KLiYF5 (#14) by r²SCAN → effective mass of electrons 0.66 mₑ
C18H10N4 (C2/c) by r2SCAN+rVV10 → effective mass of electrons 2.90 mₑ
La2RhRuO8 (#2) by r²SCAN → effective mass of electrons 37.00 mₑ
HfSiO4 (#65) by HSE → effective mass of electrons 0.54 mₑ